Calculated properties

crystal	symmetry	system	functional	result
YOCl	R-3m	-	vdW-DF3-opt2	net magnetic moment 0.00 μB/atom
CaZn2Sb2	P-3m1	-	HSE06	net magnetic moment 0.00 μB/atom
CoMnVO4	Cm	-	r2SCAN+U	formation energy -1.96 eV/atom
ordered Sc0.5In0.5N	P-4m2	+2.4% [001] uniaxial strain	PBE	volume 15.4 Å³/atom